Simulation summary

cubic ordered Cd₀.₇₅Zn₀.₂₅Se (P-43m) was studied in r2SCAN+rVV10, where its average linear thermal expansion coefficient at 300 K equals 4.7 ppm/K, its mean coefficient of linear thermal expansion from 300 to 1000 K equals 5.1 ppm/K, its coefficient of thermal expansion at 300 K in the full quasiharmonic approximation equals 4.9 ppm/K, its thermodynamic Gruneisen parameter (300 K) equals 0.54, its isochoric temperature derivative of pressure at 300 K equals 0.79 MPa/K and its relative volume increase due to zero-point motion equals 0.32 % of volume.
Within r2SCAN+rVV10, tetragonal ordered ZnTe₀.₅Se₀.₅ (P-4m2) is found to have an average linear thermal expansion coefficient at 300 K of 8.1 ppm/K, a mean coefficient of linear thermal expansion from 300 to 1000 K of 8.5 ppm/K, a coefficient of thermal expansion at 300 K in the full quasiharmonic approximation of 8.4 ppm/K, a thermodynamic Gruneisen parameter (300 K) of 0.90, an isochoric temperature derivative of pressure at 300 K of 1.4 MPa/K and a relative volume increase due to zero-point motion of 0.38 % of volume.
Within r2SCAN, monoclinic ordered TiGe₀.₅Si₀.₅ (P2₁/m) is found to have an average linear thermal expansion coefficient at 300 K of 9.1 ppm/K, a mean coefficient of linear thermal expansion from 300 to 1000 K of 10.1 ppm/K, a coefficient of thermal expansion at 300 K in the full quasiharmonic approximation of 9.4 ppm/K, an electronic part of the thermal expansion of 0.1 ppm/K, a thermodynamic Gruneisen parameter (300 K) of 1.61 and an isochoric temperature derivative of pressure at 300 K of 3.8 MPa/K.
monoclinic ordered Ga₀.₇₅Al₀.₂₅N (Cm) was studied in r2SCAN, where its average linear thermal expansion coefficient at 300 K equals 3.6 ppm/K, its mean coefficient of linear thermal expansion from 300 to 1000 K equals 5.3 ppm/K, its coefficient of thermal expansion at 300 K in the full quasiharmonic approximation equals 3.7 ppm/K, its thermodynamic Gruneisen parameter (300 K) equals 0.85, its isochoric temperature derivative of pressure at 300 K equals 2.1 MPa/K and its relative volume increase due to zero-point motion equals 0.72 % of volume.